Calculated properties

Calculations on TiSiC<sub>2</sub> in P3m1, no. 156 with GGA-PBEsol yield a unit cell volume (Z = 1) of 45.95 Å³.

Calculations on K<sub>2</sub>NaAlP<sub>2</sub> in Ibam, no. 72 with GGA-PBE yield a volume of the unit cell of 618.4 Å³, a number of formula units Z of 4 and a volume per atom of 25.76 Å³.

With GGA-PBEsol, we obtain for sodium metaniobate (NaNbO<sub>3</sub>) in Pnma, no. 62 a unit cell volume (20 atoms) of 234.4 Å³.

Calculations on PtHfIrO<sub>6</sub> in Pmn2<sub>1</sub>, no. 31 with r²SCAN yield a unit cell volume (72 atoms) of 812.2 Å³.

Calculations on Y<sub>6</sub>AlGaC<sub>2</sub> in Fm-3m, no. 225 with r²SCAN yield a cell volume (40 atoms) of 924.9 Å³ and a volume per atom of 23.12 Å³.

Calculations on TaVCoB<sub>5</sub> in Cmcm, no. 63 with r²SCAN yield a cell volume V (32 atoms) of 266.6 Å³.

With revTPSS, we obtain for Y<sub>2</sub>RuZn in P4/mmm, no. 123 a cell volume V of 81.89 Å³ and a number of atoms in the cell of 4.

With r²SCAN, we obtain for Cs<sub>3</sub>OI in Pm-3m, no. 221 a unit cell volume (Z = 1) of 204.3 Å³.

Calculations on KCuZnTe2 in Cm with r2SCAN+rVV10 yield a volume of the conventional unit cell (10 atoms) of 266.2 Å³ and a volume per atom of 26.62 Å³.

Calculations on Sr2CrO3 in Cmcm with r2SCAN+U yield a conventional cell volume (24 atoms) of 375.1 Å³.

With r²SCAN, we obtain for Ta<sub>5</sub>Ru<sub>6</sub>Pt in Immm, no. 71 a unit cell volume (Z = 2) of 373.0 Å³.

Calculations on gamma-dimagnesium silicate with HSEsol yield a cell volume V of 514.1 Å³ and a number of atoms in the cell of 56.

With r²SCAN, we obtain for BaCu<sub>6</sub>As<sub>4</sub> in I4/mmm, no. 139 a volume of the conventional unit cell of 393.4 Å³ and a number of formula units Z of 2.

Calculations on Sr5CaMg4 in P4/mmm with GGA-PBEsol yield a unit-cell volume of 374.3 Å³ and a number of atoms in the cell of 10.

With PBEsol+D3, we obtain for LiClF<sub>6</sub> in R-3, no. 148 (remark: doubtful: it relaxed to a cell whose proportions differ from the given one's by over 8%) a volume of the unit cell (hexagonal axes, Z = 3) of 308.0 Å³ and a volume per atom of 12.83 Å³.

Calculations on disilver carbonate (Ag<sub>2</sub>CO<sub>3</sub>) in C2/c, no. 15 with PBE+D3 yield a cell volume V (Z = 4) of 313.7 Å³.

Calculations on lithium rubidium molybdate (RbLiMoO<sub>4</sub>) in P6<sub>3</sub>, no. 173 with r²SCAN yield a volume of the conventional unit cell of 251.2 Å³, a number of formula units Z of 2 and a volume per atom of 17.94 Å³.

With GGA-PBEsol, we obtain for Cu<sub>2</sub>Al<sub>5</sub> in C2/m, no. 12 a unit-cell volume of 203.7 Å³ and a number of formula units Z of 2.

Calculations on YScO<sub>2</sub>(O<sub>2</sub>) in Cm, no. 8 with r²SCAN yield a unit-cell volume (Z = 2) of 140.6 Å³.

Calculations on AgIn in P-6m2, no. 187 with PET-OMat-S (machine-learned potential) yield a volume of the unit cell (2 atoms) of 42.93 Å³ and a volume per atom of 21.47 Å³.

Calculations on MnFeSi2 in Fm-3m with r²SCAN yield a unit cell volume (Z = 4) of 165.4 Å³.

With r²SCAN, we obtain for Co<sub>12</sub>Zn<sub>4</sub>N<sub>3</sub> in Im-3m, no. 229 a unit cell volume (38 atoms) of 399.4 Å³.

With EAM (force field), we obtain for TaMoW2 in Pmmm a volume of the unit cell (Z = 1) of 65.10 Å³.

With r²SCAN, we obtain for BeZnTeSe in Pmc2<sub>1</sub>, no. 26 a cell volume V of 180.0 Å³ and a number of formula units Z of 2.